DFT results

Q: What does HSE12 give for MgCd3SeSTe2 (space group #6)?
A: The harmonic mean of the directional hole effective masses is 0.328 mₑ, the arithmetic mean of the Voigt and Reuss shear moduli is 16.07 GPa, the VRH-averaged elastic modulus E is 43.25 GPa, the frequency of the highest optical mode at Γ in the computed cell is 302.2 cm⁻¹, the formation energy referenced to the Amm2 phases of MgCd3Se2Te2 and MgCd3S2Te2 is 1.779 meV/atom and the VRH Poisson's ratio is 0.345.

Q: What does r²SCAN+rVV10 give for C12H10Co2O11S2 (space group #15)?
A: The m*_DOS (electrons) is 5.2 mₑ, the effective density of states in the conduction band at 300 K is 3e+20 cm^-3, the splitting between the lowest CB and the next like-spin CB is 0.00 eV, the exchange splitting between the conduction band minima of the two spin channels is 0.24 eV, the m*_DOS,h is 14 mₑ and the Nv at 300 K is 1.3e+21 cm^-3.